DFT results

With r2SCAN+U, we obtain for monoclinic UTl2I4F2 (C2/m) a mean atomic volume of 36.1 Å³ per atom.